Simulation summary

ScInPbI6 in P312
functional: HSE06
calculated band gap: 2.65 eV

monoclinic Cs₆GaSb₃ (cesium gallium antimonide) in P2₁/m, No. 11
functional: HSE06
calculated band gap: 1.21 eV

Zr5Ru19P12 in P-62m, no spin
functional: r2SCAN
calculated band gap: 0.00 eV

orthorhombic FrLuCuS₃ (francium lutetium copper sulfide) in Cmcm, No. 63
functional: HSE06
calculated band gap: 0.52 eV